First-principles data

CoDyC in No. 131 / r2SCAN / elastic shear modulus: 67.8 GPa / E: 175 GPa / ν: 0.29 / density: 8.53 g/cm³ / hydrostatic bulk modulus: 137 GPa / Ranganathan–Ostoja-Starzewski anisotropy index: 1.4
Al4CuSb3Te2 in No. 119 / r2SCAN / elastic shear modulus: 30 GPa / E: 76 GPa